GGA-PBEsol predicts that Ag3Se4Ta in P-43m, no. 215 has a cell volume V (Z = 1) of 227.7 Å³.

HSE gives B20 manganese silicide in P213, no. 198 (remark: doubtful) a volume of the unit cell (Z = 4) of 100.6 Å³.

r²SCAN gives Pt6Sc5Zr in Immm, no. 71 a unit cell volume of 430.8 Å³ and a number of atoms in the cell of 24.

LDA predicts that Sn4SSe3 in Pm has a unit-cell volume of 199.7 Å³ and a number of formula units Z of 1.

r2SCAN+U+rVV10 predicts that O3SiTi in C2/m, no. 12 has a unit-cell volume (Z = 4) of 244.0 Å³.

r²SCAN gives B4ReY in Pbam, no. 55 a volume of the unit cell (Z = 4) of 248.4 Å³.

r2SCAN+rVV10 gives In2MgSn2Zn in Ibam, no. 72 a unit cell volume of 579.4 Å³ and a number of formula units Z of 4.

PBE+U predicts that Sr2VCrO5 in Ima2 has a unit-cell volume (36 atoms) of 509.8 Å³ and a volume per atom of 14.16 Å³.

GGA-PBEsol predicts that PdSnF6 in R-3 (remark: doubtful: two programs disagree under PBEsol) has a unit cell volume (hexagonal axes) of 382.6 Å³ and a number of atoms in the cell of 24.

r²SCAN gives BaO6SrZr2 in Imm2, no. 44 a unit cell volume of 288.0 Å³ and a number of formula units Z of 2.

GGA-PBE gives calcium selenate in I41/a, no. 88 a unit-cell volume of 310.3 Å³, a number of atoms in the cell of 24 and a volume per atom of 12.93 Å³.

rigid-ion Morse (force field) predicts that rock-salt zinc monoxide in Fm-3m, no. 225 has a unit cell volume (Z = 4) of 72.43 Å³.

r²SCAN gives Mg3RhSn3 in P63/mmc, no. 194 a unit cell volume of 298.9 Å³, a number of formula units Z of 2 and a volume per atom of 21.35 Å³.

HSE gives Hf4Mg3N3Zr2 in P-1, no. 2 a volume of the unit cell (Z = 1) of 209.5 Å³.

MACE-MPA-0+D3(BJ) (machine-learned potential) predicts that Al4GaN5 in Imm2, no. 44 has a unit cell volume of 213.0 Å³ and a number of formula units Z of 2.

GGA-PBEsol predicts that Al5InN6 in C2/m has a unit cell volume of 217.4 Å³ and a number of formula units Z of 2.

r²SCAN predicts that BaLa4O13Si3 in P21/m, no. 11 has a unit cell volume (Z = 2) of 612.4 Å³ and a volume per atom of 14.58 Å³.

r2SCAN+rVV10 gives Cl7GaV2 in R-3, no. 148 a unit-cell volume (hexagonal axes) of 1419 Å³ and a number of atoms in the cell of 60.

HSE gives ZnTa2O6 in P42/mnm a unit cell volume (18 atoms) of 207.3 Å³ and a volume per atom of 11.52 Å³.

GGA-PBEsol predicts that CoNiB2 in Amm2 has a volume of the conventional unit cell of 61.65 Å³, a number of formula units Z of 2 and a volume per atom of 7.707 Å³.

GGA-PBE predicts that LaPtSi in I41md, no. 109 has a volume of the conventional unit cell (12 atoms) of 268.3 Å³.

PET-MAD-S 1.6 (machine-learned potential) predicts that C2Cr3MoNb in Cm, no. 8 has a cell volume V (14 atoms) of 151.4 Å³.

GGA-PBE predicts that HoIK2O6 in Fm-3m, no. 225 has a cell volume V of 570.8 Å³ and a number of atoms in the cell of 40.

r2SCAN+D3(BJ) predicts that TiPd3Zn2 in P4/mmm has a cell volume V of 84.87 Å³ and a number of atoms in the cell of 6.